Simulation summary

crystal; space group; theory; result
Zn4TeSe3; P-43m, No. 215; PET-OMAD-S (machine-learned potential); "volume of the unit cell 189.9 Å³; number of formula units Z 1; volume per atom 23.74 Å³"
Al3Se2; R-3m, No. 166; HSE06; volume of the conventional unit cell (hexagonal axes, 15 atoms) 294.9 Å³
SmBi3; Im-3m; r2SCAN+rVV10; unit cell volume (8 atoms) 276.4 Å³
LaLuCu2O5; Cm, No. 8; MACE-MPA-0 (machine-learned potential); unit cell volume (Z = 2) 235.8 Å³
Sc2ZnGeO6; R-3, No. 148; PBEsol; "volume of the unit cell (hexagonal axes, 30 atoms) 323.3 Å³; volume per atom 10.78 Å³"
g-carbon nitride; P-6m2, No. 187; r2SCAN+rVV10; unit cell volume (Z = 2) 121.4 Å³
Ta2WTiSi4; Pmm2, No. 25; r2SCAN; "unit cell volume 122.4 Å³; number of atoms in the cell 8"
K2ZnO2; Ibam; r2SCAN; "volume of the unit cell (20 atoms) 333.8 Å³; volume per atom 16.69 Å³"
SrNi2P2; I4/mmm, No. 139; r2SCAN; unit cell volume (10 atoms) 168.1 Å³
Mg2NiCuGa4; Amm2; r2SCAN; cell volume (16 atoms) 248.5 Å³
C12H8N2O4Zn; Fdd2, No. 43; r2SCAN+rVV10; unit-cell volume (Z = 8) 2205 Å³
RbCr3O8; C2/m, No. 12; r2SCAN+U; "cell volume V 374.4 Å³; number of atoms in the cell 24"
AgAlS2; P3m1; r2SCAN+rVV10; "volume of the conventional unit cell (Z = 1) 72.52 Å³; volume per atom 18.13 Å³"
PS2; C2/m, No. 12; r2SCAN+D3(BJ); unit cell volume (Z = 4) 228.2 Å³
Fe2CoAs2P4; Pbca, No. 61; r2SCAN; "unit-cell volume (72 atoms) 967.7 Å³; volume per atom 13.44 Å³"
Cs2LiIrCl6; P-3m1, No. 164; r2SCAN; "unit-cell volume 274.2 Å³; number of formula units Z 1; volume per atom 27.42 Å³"
Cu2NiSiO5; C2/m; PET-OMat-S (machine-learned potential); "unit cell volume (Z = 4) 418.1 Å³; volume per atom 11.61 Å³"
WTi2Al3; Amm2; PET-OMat-S (machine-learned potential); "unit cell volume 190.3 Å³; number of atoms in the cell 12; volume per atom 15.86 Å³"
C4H10NO5Re; Pca21, No. 29; HSE06+D3; "unit-cell volume 794.2 Å³; number of formula units Z 4"
Zr4TiTaN6; Amm2; r2SCAN; "unit-cell volume 273.6 Å³; number of atoms in the cell 24"
CdHgS2; R3m; PBEsol; "unit cell volume (hexagonal axes) 600.8 Å³; number of atoms in the cell 24; volume per atom 25.03 Å³"
NaSr2AcSe4; P2/m, No. 10; MACE-MPA-0 (machine-learned potential); conventional cell volume (Z = 1) 248.2 Å³
CsRbGe2Cl6; Pm, No. 6; LDA; "unit cell volume 282.1 Å³; number of formula units Z 1"
CaMgSi2O6 (calcium magnesium metasilicate); R-3, No. 148; PET-OMAD-S (machine-learned potential); unit cell volume (hexagonal axes, Z = 3) 334.4 Å³